DFT results

formula; symmetry; method; remark; result
FeW3; Fm-3m; DFT (PBEsol); another spin order may be lower; total magnetic moment 1.90 μB/formula unit
BiWSbO6; C2; DFT (r2SCAN); -; net moment 0.00 μB/formula unit
Zn2SiH2F6; Cmce; HSE06+D3; -; magnetic moment per formula unit 0.00 μB
MgMn4ZnSe6; Amm2; hybrid DFT (HSE06); another spin order may be lower; total magnetic moment 20.00 μB/formula unit
Nb3Re; Fm-3m; DFT (r2SCAN); -; total spin moment 0.00 μB per formula unit
ZrCrGe2; Pbam; DFT (r2SCAN); -; total spin moment per formula unit 0.00 μB
ZnCoS2; I-42d; DFT (r2SCAN); -; magnetic moment 0.00 μB/formula unit
Sn3I4Br2; Fdd2; DFT (r2SCAN); -; total spin moment per formula unit 0.00 μB
Mn22GeC6; P-1; DFT (r2SCAN); -; net magnetic moment 0.00 μB per formula unit
GeReTeS2; P21/c; vdW-DF-cx; -; magnetic moment per formula unit 0.00 μB
Na2UF6; Immm; DFT (r2SCAN); -; total magnetic moment 0.00 μB per formula unit
Ta2NbWMo2N4; Amm2; DFT (PBEsol); -; net moment per formula unit 0.00 μB
D022 VAl3; I4/mmm; DFT (r2SCAN); -; magnetic moment 0.00 μB/formula unit
HgAuSI; Pbcm; r2SCAN+rVV10; -; magnetic moment 0.00 μB/formula unit
Cu3BO3; R-3c; r2SCAN+U; -; total magnetic moment per formula unit 0.00 μB
KYZr2Te6; P-31m; DFT (r2SCAN); -; total magnetization 0.00 μB per formula unit
Tl3Rh2NpSe6; C2/m; DFT (r2SCAN); -; magnetic moment per formula unit 0.00 μB
BaPd2In2; P4/nmm; DFT (PBEsol); -; magnetic moment 0.00 μB per formula unit
ScW2C3; P-6m2; DFT (PBEsol); -; total magnetization 0.00 μB per formula unit
Zr4CuGe; P4/mcc; DFT (r2SCAN); -; net moment 0.00 μB/formula unit
MnCo3; P-6m2; DFT (r2SCAN); -; total spin moment 8.8 μB per formula unit
NaGeNbO5; P21/c; r2SCAN+rVV10; -; magnetic moment per formula unit 0.00 μB
ThZrO4; P21/m; hybrid DFT (HSE06); -; total magnetic moment per formula unit 0.00 μB
Mn3FeZn2Al2; Fmmm; hybrid DFT (HSE06); another spin order may be lower; magnetic moment 14.73 μB per formula unit
AlSbAs2; Pnma; r2SCAN+rVV10; -; total spin moment 0.00 μB per formula unit
CuCl2; P-3m1; DFT (LDA); another spin order may be lower; total magnetic moment 1.00 μB per formula unit
Sr7Cu8InO16; I-4m2; r2SCAN+U; -; magnetic moment 0.00 μB per formula unit
MgCoF4; Cmmm; DFT (PBE); another spin order may be lower; total magnetic moment 3.0 μB/formula unit
Ti6Au2ON; Fm-3m; DFT (r2SCAN); -; total magnetic moment 2.89 μB/formula unit
SnC6P2H18Cl4; P21/c; r2SCAN+rVV10; -; total magnetic moment per formula unit 0.00 μB
MoCo3; P-6m2; rVV10; other calculations of this phase find no net moment; magnetic moment per formula unit 3.94 μB
Lu2GaSi; Amm2; DFT (r2SCAN); -; magnetic moment 0.00 μB per formula unit